Calculated properties

At the PBEsol level, a (0001)-oriented surface of neptunium trichloride (P6_3/m) (10.5 Å film) shows a mean NN distance of 2.750 Å, a separation of the film's two opposite outermost atomic planes of 8.758 Å and a smallest interatomic separation of 2.674 Å.

According to r²SCAN, a (001)-oriented surface of GaLa2Te (Cmcm) (17.4 Å film) has a mean NN distance of 3.067 Å, a separation of the film's two opposite outermost atomic planes of 15.91 Å and a smallest interatomic separation of 2.677 Å.

At the r²SCAN+rVV10 level, a 2D sheet of SnSbTe3 (P2_1/m) (1 layer) shows a mean NN distance of 2.992 Å, a geometric thickness (center to center of the outermost atoms) of 7.462 Å, a lattice parameter a of 4.197 Å and a b-axis lattice constant of 7.298 Å.

At the r²SCAN level, potassium hexafluorotantalate (R-3m) (on the lattice of TlTaF6) shows a mean NN distance of 2.038 Å and a K-site bond length averaged over the 12 nearest neighbours of 3.058 Å.

At the PBEsol level, PtNiAg4Se4 (Cm) (on the lattice of Na4NiPtSe4) shows a mean NN distance of 2.498 Å and an avg. 1NN shell distance (Ag site) of 2.907 Å.

According to HSE06+D3, COTe (R3m) (+2% uniaxial strain along [11-20], other dimensions held) has a mean NN distance of 1.413 Å, a shortest bond length from C to its first coordination sphere of 1.156 Å and a largest C–ligand distance in the first coordination shell of 1.156 Å.

According to r²SCAN, Ba2LaCoO6 (Fm-3m) (+2% biaxial strain in the (001) plane, other dimensions held) has a mean NN distance of 2.148 Å, a shortest bond length from La to its first coordination sphere of 2.303 Å and a largest La–ligand distance in the first coordination shell of 2.381 Å.

According to r²SCAN, chalcopyrite magnesium silicon nitride (+3% biaxial strain in the (001) plane, other dimensions held) has a mean NN distance of 1.869 Å, a shortest bond length from Si to its first coordination sphere of 1.774 Å and a largest Si–ligand distance in the first coordination shell of 1.774 Å.

According to r²SCAN, AlSiCN (P3m1) (+3% biaxial strain in the (11-20) plane, other dimensions held) has a mean NN distance of 1.879 Å, a shortest bond length from Si to its first coordination sphere of 1.846 Å and a largest Si–ligand distance in the first coordination shell of 1.917 Å.

According to r²SCAN, germanium disulfide (Fdd2) (+4.5% shear strain between [001] and [010]) has a mean NN distance of 2.225 Å, a shortest bond length from S to its first coordination sphere of 2.218 Å and a largest S–ligand distance in the first coordination shell of 2.234 Å.

At the PBEsol level, a (100)-oriented surface of MnLaSi (P4/nmm) (10.0 Å film) shows a mean NN distance of 2.490 Å, a separation of the film's two opposite outermost atomic planes of 8.238 Å and a smallest interatomic separation of 2.300 Å.

At the r²SCAN level, a (110)-oriented surface of WTaGe2Si2 (P4/mmm) (9.3 Å film) shows a mean NN distance of 2.581 Å, a separation of the film's two opposite outermost atomic planes of 7.384 Å and a smallest interatomic separation of 2.434 Å.

According to r²SCAN, VRuFeIn (F-43m) (on the lattice of TaRuFeIn) (remark: doubtful) has a mean NN distance of 2.693 Å and a V-site bond length averaged over the 8 nearest neighbours of 2.693 Å.